Simulation summary

Compound & Space group & Theory & Density of electronic states at εF [per eV per atom] \\
\hline
In1 Ir1 Mg1 Pt1 & F-43m & r²SCAN & 0.47 \\
NiRuSb6 & C2/m & r²SCAN & 0.014 \\
Ga1 Mn3 & P4mm & r²SCAN & 0.73 \\
As1 La1 Rh2 & Cmcm & r²SCAN & 0.41 \\